DFT results

Calculations on hexagonal Zr(0001) on a cubic BAs(111)A substrate, coincidence cell 3 with r²SCAN+rVV10 (remark: this method failed a lab check: work of separation) yield a work of separation of 3.76 J/m².

With r²SCAN+rVV10, we obtain for R-3m Sb2Te3(0001) on R-3m GeSb2Te4(0001) a work of separation of 0.339 J/m², a shortest distance across of 3.90 Å and an interface dipole of 0.00723 eV.

Calculations on zinc-blende BN(110) on a cubic Sc2O3(110) substrate with r²SCAN+rVV10 yield a work of separation of 1.88 J/m², a shortest distance across of 1.49 Å and an interface dipole of 2.69 eV.

With r²SCAN+rVV10, we obtain for pyrite CoS2(100) on a tetragonal YSi2(001) substrate a work of separation of 1.33 J/m², a shortest distance across of 2.34 Å and a contact potential of 0.35 eV.

With r²SCAN+rVV10, we obtain for hexagonal ZnO(10-10) on a cubic BeS(110) substrate a work of separation of 0.970 J/m², a shortest distance across of 1.53 Å and an interface dipole of -0.515 eV.

With r²SCAN+rVV10, we obtain for I4/m Ti5Se4(110) on Im-3m Mo(110) a work of separation of 2.31 J/m², a shortest distance across of 2.51 Å and a contact potential of -1.11 eV.

With r²SCAN+rVV10, we obtain for tetragonal CoSn2(100) on a cubic Rb2TeCl6(111) substrate (remark: this method failed a lab check: work of separation) a work of separation of 0.24 J/m².

With r²SCAN+rVV10, we obtain for P-6m2 MoP(0001) on R-3m RbSmO2(0001) (remark: this method failed a lab check: work of separation) a work of separation of 0.67 J/m².